{"compound": "tetragonal Cr1 Fe2 Ni5", "space_group": "I4/mmm", "method": "PET-OMat-S (machine-learned potential)", "cell volume [Å³]": 178.9, "number of atoms in the cell": 16}
{"compound": "rhombohedral La3 Th1", "space_group": "R-3m", "method": "r²SCAN", "cell volume (hexagonal axes) [Å³]": 423.8, "number of formula units Z": 3, "volume per atom [Å³]": 35.32}
{"compound": "tetragonal magnesium (Mg)", "space_group": "I4/mmm", "method": "WC", "cell volume [Å³]": 44.98, "number of atoms in the cell": 2}
{"compound": "monoclinic Mg1 Nb1 O6 V1", "space_group": "Cm", "method": "HSE", "cell volume (18 atoms) [Å³]": 210.5}
{"compound": "trigonal Ba1 F6 Lu1 Na1", "space_group": "P312", "method": "r²SCAN", "cell volume (9 atoms) [Å³]": 161.4}
{"compound": "LaRhO3", "space_group": "Pnma", "method": "r²SCAN", "cell volume (Z = 4) [Å³]": 250.6}
{"compound": "monoclinic Hf2 Pd1 Si2", "space_group": "C2/m", "method": "GGA-PBEsol", "cell volume [Å³]": 326.2, "number of atoms in the cell": 20}
{"compound": "beta-cobalt", "method": "revTPSS", "cell volume (4 atoms) [Å³]": 42.01}
{"compound": "orthorhombic C1 N1 Ti1 W1", "space_group": "Pmm2", "method": "GGA-PBE", "cell volume (4 atoms) [Å³]": 41.38}
{"compound": "rhombohedral C3 N6 Sc2", "space_group": "R-3c", "method": "r²SCAN", "cell volume (hexagonal axes, Z = 6) [Å³]": 893.8}
{"compound": "inverse spinel zinc orthostannate", "space_group": "Imma", "method": "r2SCAN+rVV10", "cell volume (28 atoms) [Å³]": 321.4}
{"compound": "monoclinic Cd4 S5 Te1 Zn2", "space_group": "C2", "method": "PET-MAD-S 1.6+D3(BJ) (machine-learned potential)", "cell volume (Z = 2) [Å³]": 582.6}
{"compound": "cubic Bi1 O6 Sr2 Y1", "space_group": "Pn-3", "method": "r²SCAN", "cell volume (40 atoms) [Å³]": 600.8}
{"compound": "cubic La1 Li5", "space_group": "F-43m", "method": "r2SCAN+SOC", "cell volume (Z = 4) [Å³]": 567.2, "volume per atom [Å³]": 23.63}
{"compound": "Ti5Pb4", "space_group": "I4/mmm", "method": "GGA-PBEsol", "cell volume [Å³]": 361.2, "number of atoms in the cell": 18}
{"compound": "ZrTi4C2N3", "space_group": "R-3m", "method": "GGA-PBEsol", "cell volume (hexagonal axes) [Å³]": 301.5, "number of atoms in the cell": 30, "volume per atom [Å³]": 10.05}
{"compound": "rhombohedral As3 In7 P2 Sb2", "space_group": "R3m", "method": "GFN1-xTB (tight binding)", "cell volume (hexagonal axes) [Å³]": 1229, "number of atoms in the cell": 42, "volume per atom [Å³]": 29.26}
{"compound": "monoclinic As4 Hf1 W1", "space_group": "Cm", "method": "r2SCAN+rVV10", "cell volume (12 atoms) [Å³]": 217.8}
{"compound": "tetragonal lithium molybdate (Li2MoO4)", "space_group": "I-42d", "method": "GGA-PBE", "cell volume [Å³]": 363.2, "number of atoms in the cell": 28, "volume per atom [Å³]": 12.97}
{"compound": "trigonal magnesium telluride (MgTe)", "space_group": "P-3m1", "method": "rev-vdW-DF2", "cell volume [Å³]": 133.0, "number of atoms in the cell": 4}
{"compound": "cubic Be2 Ni1 Ru1", "space_group": "Fm-3m", "method": "r²SCAN", "cell volume (16 atoms) [Å³]": 154.7, "volume per atom [Å³]": 9.670}
{"compound": "trigonal Co3 Fe3 Pd2", "space_group": "P3m1", "method": "MACE-MPA-0 (machine-learned potential)", "cell volume (8 atoms) [Å³]": 101.9, "volume per atom [Å³]": 12.74}
{"compound": "VSe2", "space_group": "P-3m1", "method": "r2SCAN+D3(BJ)", "cell volume [Å³]": 59.14, "number of formula units Z": 1, "volume per atom [Å³]": 19.71}
{"compound": "triclinic Ag2 Hf1 O5 Ti1", "space_group": "P1", "method": "r²SCAN", "cell volume (72 atoms) [Å³]": 973.4}
{"compound": "monoclinic Co2 Fe3 Pt1", "space_group": "P2/m", "method": "GGA-PBE", "cell volume [Å³]": 149.2, "number of formula units Z": 2}
{"compound": "monoclinic Ba1 Mg2 P4 Sr1 Zn2", "space_group": "P21/m", "method": "r2SCAN+rVV10", "cell volume [Å³]": 436.6, "number of formula units Z": 2}
{"compound": "Be3Zn2Te5", "space_group": "R3m", "method": "r²SCAN", "cell volume (hexagonal axes) [Å³]": 750.6, "number of formula units Z": 3}
{"compound": "orthorhombic perovskite potassium calcium fluoride", "method": "r2SCAN+rVV10", "cell volume (20 atoms) [Å³]": 325.8}
{"compound": "Ti4Rh5Ni", "space_group": "P4/mmm", "method": "r²SCAN", "cell volume (Z = 1) [Å³]": 142.5}
{"compound": "monoclinic C1 Ce1 Co2 Eu1 Ge2", "space_group": "Cm", "method": "r²SCAN", "cell volume (14 atoms) [Å³]": 243.6}
{"compound": "rhombohedral C2 Mo1 Si1", "space_group": "R3m", "method": "GGA-PBEsol", "cell volume (hexagonal axes) [Å³]": 137.6, "number of formula units Z": 3}
{"compound": "Nb3Mo3SnGe", "space_group": "R3", "method": "r²SCAN", "cell volume (hexagonal axes) [Å³]": 401.4, "number of atoms in the cell": 24}